Computed values

ordered In<sub>0.8</sub>Ga<sub>0.2</sub>As<sub>0.2</sub>Sb<sub>0.8</sub> in Imm2, (001) plane strained biaxially by +2.4%, remaining dimensions unchanged
functional: PBEsol
min. optical phonon freq. at Γ (imag. as negative): 35.30 cm^-1